Crystal	Space group	Functional	Magnetic moment [μB/formula unit]
V4CrAl3	Pmmm	DFT-r2SCAN	0.00